Calculated properties

According to HSE06 with spin–orbit coupling, electrons in the conduction band of BaF$_{4}$OTi in Pbcm, #57 has a Seebeck coefficient S at T = 600 K and doping concentration 1e+18 cm⁻³ of -777 uV/K, a Seebeck coefficient S at T = 600 K and doping concentration 1e+19 cm⁻³ of -579 uV/K, a Seebeck coefficient S at T = 600 K and doping concentration 1e+20 cm⁻³ of -380 uV/K and a Seebeck coefficient S at T = 600 K and doping concentration 1e+21 cm⁻³ of -174 uV/K.